DFT results

formula	space group	theory	remark	result
Ca2ZnWO6	P21/c	r²SCAN	-	total spin moment per formula unit 0.00 μB
Ge5 O12 Ru1	Cmmm	r²SCAN	-	net magnetic moment 0.00 μB per formula unit
ZrI2	P63/mmc	rev-vdW-DF2	-	magnetic moment 0.00 μB/formula unit
cesium magnesium bismuth phosphide Cs₄MgBiP	R3m	GGA-PBE	-	net magnetic moment 0.00 μB per formula unit
NiFe	Pm-3m	r²SCAN	-	total magnetic moment 3.68 μB/formula unit
V2Tc2Si	I4/mmm	r²SCAN	-	magnetic moment 0.00 μB per formula unit
Br2 H4 Ni1 O2	C2/m	AM05+U+SOC	another spin order may be lower	net moment 2.00 μB/formula unit
As2 Ca3 Li2 Mg3 Na1 Sb1 Te3	P4/nmm	r²SCAN	-	magnetic moment 0.00 μB per formula unit